DFT results

We ran HSE06+D3 on Sb₃PTe₆ [#11] and found that its volume per atom is 30.5 Å³/atom.